ZnIr₃Rh₄ (space group #12); r²SCAN; unscreened intraband plasma energy 4.01 eV; smallest principal Drude plasma energy ħω_p 3.82 eV; −ε1/ε2 at 633 nm 0.70; αs (opaque sample) 23 %; luminous transmittance T_lum for a 10 nm thin film 9 %; energy width ΔE of the hyperbolic window 0.00 eV
Sn₄Pd₃RhLa₂ (space group #115), recoil-free γ-ray resonance absorption by tin-119; r²SCAN; average isomer shift relative to CaSnO₃ or SnO₂ 1.73 mm/s
Pt₂NbTi (space group #65); r²SCAN; Vzz at the Ti nucleus -1.54 ×10²¹ V/m²; asymmetry parameter of the electric field gradient at Ti 0.27; Ti quadrupolar coupling constant CQ (absolute value) 9.19 MHz; highest NQR transition frequency for Ti 1.95 MHz; Vzz at the Nb nucleus 2.13 ×10²¹ V/m²
bulk Janus 3R-MoSeS, selenium vacancy; DD-RSH-CAM; (0/1−) level relative to the valence band maximum 0.64 eV; (0/1−) level's depth below the conduction band minimum 0.70 eV; (1−/2−) level relative to the valence band maximum 1.08 eV; (1−/2−) level's depth below the conduction band minimum 0.26 eV